## AgPbF6 [P-1]
r2SCAN+DMFT at 600 K results
fractional character of one magnetic ion type at the poorer band-gap edge from DMFT: 36 %